Formula  Space group  Method  Result
Ru7Al3  C2/m  DFT (r2SCAN)  unit cell volume (20 atoms) 271.8 Å³
V2CO  Cmcm  DFT-PBEsol  unit cell volume (16 atoms) 143.5 Å³
BiCuIrO5  Cc  DFT (r2SCAN)  unit cell volume (Z = 4) 420.5 Å³
Ga2ZrSe4  P3m1  hybrid DFT (HSE06)  unit cell volume (7 atoms) 197.5 Å³
SrPd2GaAl  I-4m2  PET-OMat-S (machine-learned potential)  unit cell volume (Z = 2) 206.9 Å³; volume per atom 20.69 Å³
CsCrTiV2O8  Cm  r2SCAN+U  unit cell volume 306.3 Å³; number of formula units Z 2
NiPdCu  I4mm  DFT (r2SCAN)  unit cell volume (6 atoms) 74.64 Å³; volume per atom 12.44 Å³
Ta8Ru3Cu  P4/mmm  BEEF-vdW  unit cell volume 200.7 Å³; number of formula units Z 1